Mn8La4GeSi3C4 (space group Pmm2, No. 25) was studied in r2SCAN, where its unit cell volume equals 328.0 Å³ and its number of formula units Z equals 1.

Within PET-MAD-S 1.6 (machine-learned potential), Pt2Ti4Si3Ge (space group Amm2, No. 38) is found to have a unit cell volume of 300.7 Å³ and a number of atoms in the cell of 20.